Computed values

r²SCAN with spin–orbit coupling gives Sr2GeTe2S2 (P21/m, No. 11) (remark: The undoped crystal's own electrons and holes change the coefficient by 10 μV/K or more up to 10¹⁸ per cm³ at 600 K and up to 10¹⁹ at 900 K, and the second set's often at heavier doping and lower temperature too. Those values hang on the gap, and on giving electrons and holes the same relaxation time. r2SCAN usually makes a gap too narrow. HSE06 gives these bands a gap of 0.99 eV) an electrical conductivity per relaxation time σ/τ of the undoped material in its most conductive direction at 300 K of 1.8e-05 ×10¹⁸ per Ω m s, an electrical conductivity per relaxation time σ/τ of the undoped material in its most conductive direction at 600 K of 0.019 ×10¹⁸ per Ω m s, an electrical conductivity per relaxation time σ/τ of the undoped material in its most conductive direction at 900 K of 0.26 ×10¹⁸ per Ω m s, an undoped conductivity-to-relaxation-time ratio in the second most conductive principal direction at 300 K of 9.5e-06 ×10¹⁸ per Ω m s, an undoped conductivity-to-relaxation-time ratio in the second most conductive principal direction at 600 K of 0.0094 ×10¹⁸ per Ω m s and an undoped conductivity-to-relaxation-time ratio in the second most conductive principal direction at 900 K of 0.12 ×10¹⁸ per Ω m s. PBE0 gives TiSi3O8 (P2/m, No. 10) (+1.5% biaxial strain in (001), no Poisson relaxation) a calculated lowest direct bandgap of 3.576 eV. DFT-PBEsol gives pyrite-type MgO2 (temperature: 300) a lattice thermal conductivity κl parallel to c at T = 300 K from Boltzmann transport calculations with the PBEsol functional of 35.27 W/m-K. HSE06 with spin–orbit coupling predicts that holes in Ca3Ga3SbSi2O14 (P321, No. 150) (remark: The holes are so heavy that they may hop rather than move in bands, which the calculation assumes) has a maximum S²σ/τ at 300 K of 11 ×10¹⁰ W/(m K² s), a maximum S²σ/τ at 600 K of 13 ×10¹⁰ W/(m K² s) and a maximum S²σ/τ at 900 K of 13 ×10¹⁰ W/(m K² s). DFT-r2SCAN gives the Ge_Al defect (4-fold site) in Al4TiO8 (C2/m, No. 12) (site fraction 1/12) a lattice parameter along the a axis of 11.79 Å, a b lattice parameter of 2.928 Å, a c-axis lattice parameter of 9.335 Å, a doped-site bond distance d_avg, averaged over the 4 nearest neighbours of 1.759 Å and a change in average atomic volume of 0.826 %. DFT-r2SCAN predicts that Ti6IrC4 (Cmcm, No. 63) has an unscreened plasma energy of the conduction electrons of 2.23 eV, a smallest eigenvalue of the unscreened plasma frequency tensor of 1.89 eV, a lowest plasmon excitation energy of 11.71 eV, a solar absorptivity of the opaque material of 45 %, a visible light transmittance of a 10 nm film of 23 % and a hyperbolic bandwidth of 0.00 eV. r²SCAN+DMFT at 600 K with a fixed double counting, paramagnetic gives Y3ThFe6Rh2Ge8 (Cm, No. 8) (double counting: fixed, bands: r2scan, kelvin: 600) a paramagnetic DMFT band gap of 0.0 eV, a maximum single-axis long-lived local moment of the paramagnetic phase from DMFT of 1.38 μ_B and a largest equal-time local moment ⟨m_z²⟩^(1/2) from dynamical mean-field theory (DMFT) of 2.15 μ_B. DFT-HSE06 gives Ca2MgAs2 (Cmc21, No. 36) a calculated minimum direct band gap of 2.17 eV and a calculated Eg (with SOC) of 1.82 eV. DFT-r2SCAN predicts that Tl2Pd3Se4 (Fmmm, No. 69) has a calculated minimum direct band gap of 0.59 eV and a calculated Eg (with SOC) of 0.24 eV. r²SCAN+rVV10 predicts that Sb4S3 (R-3m, No. 166) (remark: has imaginary modes; without LO-TO splitting) has a highest-frequency Γ mode without LO–TO splitting of 267 cm-1. PET-OMat-S (machine-learned potential) predicts that post-perovskite CaSnO3 has a lattice thermal conductivity at 300 K, averaged over x, y and z of 9.606 W/m-K and an isotropic average of the lattice thermal conductivity tensor at 300 K in the absence of isotopic disorder of 9.752 W/m-K. As measured, CaSnO3 (Pnma) has a thermal conductivity of 0.0327 W/(cm K), or 3.27 W/(m K) (ceramic, 318.7 K, sample density 5.08 g/cm3, water absorption 0.57%, longitudinal heat flow). r²SCAN+rVV10 gives C11H10N4O3S2 (P-1, No. 2) a ΔEf of -0.1 eV atom⁻¹. DFT-r2SCAN gives Rh2MnAl (Fm-3m) an rms vibrational amplitude of rhodium along a single axis at T = 298 K of 0.063 Å, an rms vibrational amplitude of manganese along a single axis at T = 298 K of 0.065 Å and an rms vibrational amplitude of aluminum along a single axis at T = 298 K of 0.071 Å. DFT-PBEsol predicts that TiRh2Pd (P4/mmm, No. 123) has a ΔEf of -0.6 eV atom⁻¹. DFT-r2SCAN gives Y3TaPt12 (P4/mmm, No. 123) (remark: metallic, and in good metals electrons carry most of the heat) a B/G ratio of 2.33, a longitudinal acoustic velocity of 4.31 km/s, a shear sound velocity of 2.25 km/s, an average sound speed v_avg of 2.52 km/s, a characteristic Debye temperature Θ of 293 K and a minimum lattice thermal conductivity of 0.75 W/m-K. DFT-r2SCAN predicts that La4ZnAl2 (R-3m, No. 166) has an unscreened plasma energy of the conduction electrons of 2.56 eV, a smallest eigenvalue of the unscreened plasma frequency tensor of 2.49 eV, a lowest plasmon excitation energy of 11.59 eV, a −ε′/ε″ (633 nm) of 0.15, a solar absorptivity of the opaque material of 40 % and a visible light transmittance of a 10 nm film of 24 %. r²SCAN shifted to the HSE06 gap predicts that KY(NH2)4 (C2/c) has a long-wavelength refractive index of 1.64, a high-frequency dielectric constant of 2.70, a refractive index n (λ = 589 nm) of 1.67, a long-wavelength birefringence of 0.029, a Δn(589 nm) of 0.037 and a νd of 34. r²SCAN with HSE06 band edges predicts that the v_W defect in Sr3WN4 (Pmn21, No. 31) has a (3+/2+) level's depth below the conduction band minimum of 2.52 eV, a (2+/+) level relative to the valence band maximum of 1.19 eV, a (2+/+) level's depth below the conduction band minimum of 1.94 eV, a (+/0) level relative to the valence band maximum of 1.70 eV and a (+/0) level's depth below the conduction band minimum of 1.43 eV. strained cells' levels (r²SCAN, without spin-orbit coupling) predicts that BaMgCdSb2 (Pnma, No. 62) (temperature: 600, bands: hse06, carriers: electrons, doping: 19) has an electron deformation potential of 3.2 eV. DFT-r2SCAN gives Sn2SbAs (R-3m) a mean atomic volume of 26 Å³ per atom. DFT-r2SCAN predicts that SrAgIn4 (Cmcm) has a ΔEf of -0.4 eV atom⁻¹. HSE06 with spin–orbit coupling predicts that Hf2ZrSe6 (C2/m) has an intrinsic electron or hole concentration at 600 K of 3.3e+16 cm⁻³ and an intrinsic electron or hole concentration at 900 K of 8.4e+17 cm⁻³. r²SCAN with HSE06 band edges gives Sb on Ge's site in KGeO(PO4) (Pna21) (site 4a at 0.13 0.5 0.56) a (+/−) level relative to the valence band maximum of 3.94 eV and a (+/−) level's depth below the conduction band minimum of 1.70 eV. DFT-PBE gives wolframite InTaO4 (P2/c) a ΔEf of -2.3 eV atom⁻¹. DFT-HSE06 predicts that Mg2ZrIn (P4/mmm, No. 123) has a wavenumber of the lowest-lying optical phonon at the Brillouin zone centre (negative if imaginary) of 133.1 cm-1. DFT-r2SCAN predicts that LiGaSi (F-43m) has a phonon frequency ω of the mode with the highest Raman intensity of 326 cm-1, a % of total integrated Raman intensity in the dominant peak of 83, a scattering efficiency of the strongest Raman-active phonon of 14000 ×10⁻⁹ per cm per sr, a differential Raman cross section per unit volume summed over all lines of 17000 ×10⁻⁹ per cm per sr and a Tr(ε∞)/3 of 17.37. MACE-MPA-0 (machine-learned potential) gives Sn2TiTe2Se4 (C2/m, No. 12) (remark: doubtful: it includes the strain energy of another functional's geometry) an enthalpy of mixing ΔH_mix from the P-31m end members Sn2TiSe6 and Sn2TiTe6 of 9.485 meV per atom. DFT-r2SCAN predicts that Ca4ScHf3As8 (R-3m, No. 166) has a ħω_p of 2.53 eV, an rms band velocity at the Fermi level of 5.66 ×10⁵ m/s, a product of resistivity and mean free path of 45.7 ×10⁻¹⁶ Ω m², a smallest intraband plasma frequency of 1.99 eV, a largest principal plasma frequency of 2.76 eV and a ρ × λ (best axis) of 37.7 ×10⁻¹⁶ Ω m². r²SCAN with HSE06 band edges gives the Mg_Al defect in ordered Ga0.5Al0.5N (P3m1, No. 156) (remark: further charges may be stable) a (0/−) level relative to the valence band maximum of 0.65 eV and a (0/−) level's depth below the conduction band minimum of 3.56 eV. r²SCAN and PBEsol predicts that Y6TaO12 (R-3, No. 148) has a static dielectric constant of 21. DFT-HSE06 predicts that Ca3Al3TaSi2O14 (P321) has a high-frequency dielectric constant of 2.98, a refractive index of 1.73, a birefringence δ of 0.034, an optical reflectivity at photon energies below Eg of 0.071 and an electronic polarizability αe of 26.0 Å³ per formula unit. r²SCAN+rVV10 predicts that MgSc2S4(110) with a BaZrO3(110) overlayer has an interfacial work of separation of 1.63 J/m2, a shortest nearest-neighbour distance across the interface of 1.99 Å and a dipole potential step across the interface of -1.27 eV.